Q: What does HSE give for BaPt₂Cu₃ [#191]?
A: The unit cell volume (Z = 1) is 108.8 Å³.

Task: estimate the DFT-LDA result for Lu₃SeP₂ [#71].
Answer: unit cell volume 241.9 Å³ and number of formula units Z 2

Task: estimate the SevenNet-0 (machine-learned potential) result for CoCuGa₃ [#156].
Answer: unit cell volume 72.34 Å³ and number of formula units Z 1

Task: estimate the r2SCAN+rVV10 result for WNi₃P₄ [#187].
Answer: unit cell volume (8 atoms) 103.4 Å³

Task: estimate the PET-OMat-S (machine-learned potential) result for Na₄AgI₅ [#71].
Answer: unit cell volume 671.6 Å³ and number of formula units Z 2

Task: estimate the r2SCAN+rVV10 result for Ta₃Ir₄Al₂Sb₃ [#123].
Answer: unit cell volume (Z = 1) 208.1 Å³

Task: estimate the GGA-PBEsol result for AgAu3Al2 [Amm2].
Answer: unit cell volume (Z = 2) 192.9 Å³ and volume per atom 16.08 Å³

Q: What does HSE give for CrVO4-type InPO4 [Cmcm]?
A: The unit cell volume is 294.2 Å³, the number of atoms in the cell is 24 and the volume per atom is 12.26 Å³.

Q: What does r2SCAN+U give for LiVTcO5 [P-1]?
A: The unit cell volume is 192.5 Å³ and the number of formula units Z is 2.

Q: What does r²SCAN give for Zr₂CoAl₈ [#123]?
A: The unit cell volume is 179.9 Å³, the number of formula units Z is 1 and the volume per atom is 16.35 Å³.

Q: What does PET-MAD-S 1.6 (machine-learned potential) give for PdAg [#187]?
A: The unit cell volume (2 atoms) is 32.13 Å³.

Q: What does rev-vdW-DF2 give for LiBaP [P-6m2]?
A: The unit cell volume is 75.60 Å³ and the number of formula units Z is 1.